| Formula | Space group | Method | Remark | Result |
|---|---|---|---|---|
| β-W-type Nb₃In | - | BLYP | - | conventional cell volume 157.4 Å³; number of formula units Z 2 |
| TlPbGaS3 | Cmcm | r2SCAN+rVV10 | - | volume of the unit cell 638.6 Å³; number of atoms in the cell 24 |
| zinc-blende GaSb | F-43m | HSEsol | - | conventional cell volume 224.5 Å³; number of formula units Z 4 |
| niobium(V) iodide | No. 2 | RPBE | it relaxed far from the starting structure | unit cell volume (12 atoms) 823.9 Å³; volume per atom 68.66 Å³ |
| TlBiF₄ | No. 123 | r2SCAN meta-GGA | - | unit-cell volume 105.4 Å³; number of atoms in the cell 6; volume per atom 17.57 Å³ |
| La₃CePt₁₆In₄ | No. 215 | GGA-PBEsol | - | unit cell volume (Z = 1) 442.1 Å³ |
| LaLuO3 | R-3c | GGA-PBE | - | volume of the unit cell (hexagonal axes, 30 atoms) 452.4 Å³; volume per atom 15.08 Å³ |
| hexagonal lithium iodate | - | GGA-PBEsol | - | cell volume V 128.0 Å³; number of formula units Z 2 |
| BiSbO3 | R-3 | GGA-PBEsol | - | unit-cell volume (hexagonal axes, 30 atoms) 463.9 Å³ |
| Ca₄OCl₆ | No. 186 | r2SCAN meta-GGA | - | unit cell volume 486.4 Å³; number of atoms in the cell 22; volume per atom 22.11 Å³ |
| Tl₂AgZnBr₅ | No. 36 | r2SCAN+rVV10 | - | cell volume V 1063 Å³; number of atoms in the cell 36 |
| La₂Rh | No. 166 | r2SCAN meta-GGA | - | unit-cell volume (hexagonal axes, Z = 3) 289.9 Å³ |
| La₅Ga₃ | No. 140 | r2SCAN meta-GGA | - | unit cell volume 950.7 Å³; number of formula units Z 4; volume per atom 29.71 Å³ |
| wadeite-type K₂TiSi₃O₉ | - | HSE06 hybrid DFT | - | cell volume V 399.0 Å³; number of formula units Z 2; volume per atom 13.30 Å³ |
| MnCo₃H | No. 107 | r2SCAN meta-GGA | - | unit cell volume (10 atoms) 96.10 Å³; volume per atom 9.610 Å³ |
| YZr4Mn5 | P4/mmm | GGA-PBEsol | - | unit cell volume (10 atoms) 163.7 Å³ |
| SiO2 | Fd-3m | MACE-MPA-0 (machine-learned potential) | - | unit-cell volume (Z = 8) 414.9 Å³; volume per atom 17.29 Å³ |
| In₅Ga₃S₈ | No. 156 | MACE-MPA-0+D3(BJ) (machine-learned potential) | - | unit cell volume 401.6 Å³; number of formula units Z 1 |
| LiCr₂VO₆ | No. 146 | r2SCAN meta-GGA | - | unit cell volume (hexagonal axes, Z = 3) 285.6 Å³ |
| Cs2B4C5N3 | R-3m | r2SCAN+rVV10 | - | unit cell volume (hexagonal axes) 1528 Å³; number of formula units Z 6 |
| Hf₂ZrMoN₄ | No. 156 | PET-OMAD-S (machine-learned potential) | - | unit cell volume (Z = 1) 90.98 Å³; volume per atom 11.37 Å³ |
| CoIr₂Si₂ | No. 164 | HSE06 hybrid DFT | - | unit cell volume 65.28 Å³; number of atoms in the cell 5 |
| Ge₂N₂O | No. 36 | r2SCAN meta-GGA | - | cell volume V (Z = 4) 277.0 Å³; volume per atom 13.85 Å³ |
| La₂RuFeSi₂ | No. 115 | MACE-MPA-0 (machine-learned potential) | - | volume of the unit cell (Z = 1) 125.1 Å³ |
| tetradymite-type Sb2Te2Se | R-3m | HSE06+D3 | - | cell volume (hexagonal axes) 443.4 Å³; number of formula units Z 3 |
| K2GaCl5 | I4mm | BLYP | - | unit cell volume 539.5 Å³; number of atoms in the cell 16 |
| Ba₆Bi₂Te₃O₁₈ | No. 71 | r2SCAN meta-GGA | - | cell volume V (Z = 2) 923.4 Å³ |
| Sr3V2O8 | R-3m | PBE0 | - | unit-cell volume (hexagonal axes) 549.5 Å³; number of atoms in the cell 39 |
| lead zinc tungstate | No. 225 | GGA-PBEsol | - | volume of the conventional unit cell (40 atoms) 505.7 Å³ |
| ZrNb₇N₈ | No. 47 | GGA-PBEsol | - | cell volume V 170.3 Å³; number of atoms in the cell 16 |
| C6H4F4Br2P2 | P-1 | rVV10 | - | unit cell volume (18 atoms) 272.7 Å³ |
| Ce(HPO₃)₂ | No. 164 | r2SCAN+rVV10 | - | unit cell volume (11 atoms) 148.4 Å³; volume per atom 13.49 Å³ |